Simulation summary

According to r2SCAN, the (001) surface of TaNb4Bi [Pmmn] (slab: large) has a r2SCAN-calculated hydrogen adsorption energy ΔE_H of -0.65 eV, a r2SCAN-calculated chlorine adsorption energy ΔE_Cl of -1.60 eV and an E$_{ads}$(H) − E$_{ads}$(Cl) (r2SCAN) of 0.95 eV.